Simulation summary

gadolinium orthoaluminate perovskite
functional: r2SCAN+D4, with HSE06's ε∞
static dielectric constant: 18.8
measured: static permittivity = 18 (perovskite, ceramic, at microwave frequency)